* LaGa2Al2 (P4/nmm): r2SCAN ratio of absorption cross-section to particle volume for a small sphere suspended in water at wavelengths of 400 to 700 nm 11 μm²/μm³, ratio of absorption cross-section to particle volume for a small sphere suspended in water at wavelengths of 700 to 1350 nm 4.0 μm²/μm³
* CeBeH$_{5}$ (Imm2): r2SCAN ratio of absorption cross-section to particle volume for a small sphere suspended in water at wavelengths of 400 to 700 nm 6.2 μm²/μm³, ratio of absorption cross-section to particle volume for a small sphere suspended in water at wavelengths of 700 to 1350 nm 4.3 μm²/μm³
* LaYCuZn (P4mm): r2SCAN ratio of absorption cross-section to particle volume for a small sphere suspended in water at wavelengths of 400 to 700 nm 21 μm²/μm³, ratio of absorption cross-section to particle volume for a small sphere suspended in water at wavelengths of 700 to 1350 nm 6.5 μm²/μm³
* YCu$_{11}$Zn (C2/m): r2SCAN ratio of absorption cross-section to particle volume for a small sphere suspended in water at wavelengths of 400 to 700 nm 20 μm²/μm³, ratio of absorption cross-section to particle volume for a small sphere suspended in water at wavelengths of 700 to 1350 nm 2.5 μm²/μm³
* BaAg$_{2}$P$_{2}$ (I4/mmm): r2SCAN ratio of absorption cross-section to particle volume for a small sphere suspended in water at wavelengths of 400 to 700 nm 12 μm²/μm³, ratio of absorption cross-section to particle volume for a small sphere suspended in water at wavelengths of 700 to 1350 nm 3.4 μm²/μm³
* MgZn$_{2}$Ga$_{5}$ (Immm): r2SCAN ratio of absorption cross-section to particle volume for a small sphere suspended in water at wavelengths of 400 to 700 nm 5.6 μm²/μm³, ratio of absorption cross-section to particle volume for a small sphere suspended in water at wavelengths of 700 to 1350 nm 1.6 μm²/μm³
* tetragonal strontium yttrium boride (SrYB12) (P4/mmm, no. 123): r2SCAN ratio of absorption cross-section to particle volume for a small sphere suspended in water at wavelengths of 400 to 700 nm 4.4 μm²/μm³, ratio of absorption cross-section to particle volume for a small sphere suspended in water at wavelengths of 700 to 1350 nm 21 μm²/μm³
* Rh$_{6}$CuZn$_{5}$ (Immm): r2SCAN ratio of absorption cross-section to particle volume for a small sphere suspended in water at wavelengths of 400 to 700 nm 20 μm²/μm³, ratio of absorption cross-section to particle volume for a small sphere suspended in water at wavelengths of 700 to 1350 nm 5.8 μm²/μm³
* Ag3Sc2SnSe6 (C2/m): r2SCAN ratio of absorption cross-section to particle volume for a small sphere suspended in water at wavelengths of 400 to 700 nm 7.2 μm²/μm³, ratio of absorption cross-section to particle volume for a small sphere suspended in water at wavelengths of 700 to 1350 nm 3.5 μm²/μm³
* Nd5Co19B6 (P6/mmm): r2SCAN ratio of absorption cross-section to particle volume for a small sphere suspended in water at wavelengths of 400 to 700 nm 14 μm²/μm³, ratio of absorption cross-section to particle volume for a small sphere suspended in water at wavelengths of 700 to 1350 nm 4.2 μm²/μm³
* Sr$_{3}$Pd$_{6}$As$_{4}$P$_{2}$ (Immm): r2SCAN ratio of absorption cross-section to particle volume for a small sphere suspended in water at wavelengths of 400 to 700 nm 21 μm²/μm³, ratio of absorption cross-section to particle volume for a small sphere suspended in water at wavelengths of 700 to 1350 nm 8.7 μm²/μm³
* Ca$_{2}$NiIrN$_{2}$ (P4$_{2}$/mnm): r2SCAN ratio of absorption cross-section to particle volume for a small sphere suspended in water at wavelengths of 400 to 700 nm 26 μm²/μm³, ratio of absorption cross-section to particle volume for a small sphere suspended in water at wavelengths of 700 to 1350 nm 6.8 μm²/μm³
* Sc2ZrN (Immm): r2SCAN ratio of absorption cross-section to particle volume for a small sphere suspended in water at wavelengths of 400 to 700 nm 26 μm²/μm³, ratio of absorption cross-section to particle volume for a small sphere suspended in water at wavelengths of 700 to 1350 nm 6.8 μm²/μm³
* SrY$_{2}$Sn$_{9}$ (P4/mmm): r2SCAN ratio of absorption cross-section to particle volume for a small sphere suspended in water at wavelengths of 400 to 700 nm 11 μm²/μm³, ratio of absorption cross-section to particle volume for a small sphere suspended in water at wavelengths of 700 to 1350 nm 2.2 μm²/μm³
* YPt4Sn12 (Im-3): r2SCAN ratio of absorption cross-section to particle volume for a small sphere suspended in water at wavelengths of 400 to 700 nm 13 μm²/μm³, ratio of absorption cross-section to particle volume for a small sphere suspended in water at wavelengths of 700 to 1350 nm 4.6 μm²/μm³
* Ni5Al2 (Cccm): r2SCAN ratio of absorption cross-section to particle volume for a small sphere suspended in water at wavelengths of 400 to 700 nm 20 μm²/μm³, ratio of absorption cross-section to particle volume for a small sphere suspended in water at wavelengths of 700 to 1350 nm 4.1 μm²/μm³